Q: What does BEEF-vdW give for tetragonal Ca₂PdIn₈ in P4/mmm, tetragonal?
A: The cell volume is 288.3 Å³, the number of formula units Z is 1 and the volume per atom is 26.21 Å³.

Q: What does r2SCAN give for trigonal CaBe₂As₂ in P-3m1, trigonal?
A: The cell volume V (Z = 1) is 88.20 Å³.

Q: What does PBE give for Ho2CrAs2 in P3m1?
A: The volume of the unit cell is 215.7 Å³ and the number of formula units Z is 2.

Q: What does r2SCAN give for rhombohedral TiW₆ in R-3m, rhombohedral?
A: The cell volume (hexagonal axes) is 332.3 Å³, the number of atoms in the cell is 21 and the volume per atom is 15.83 Å³.